First-principles data

When CsPtAg in P-6m2 is calculated with r2SCAN, the volume of the conventional unit cell (3 atoms) is 94.95 Å³.
We ran PET-OMAD-S (machine-learned potential) on Pt4Al3Ge in Pm and found that its unit cell volume (Z = 1) is 125.5 Å³.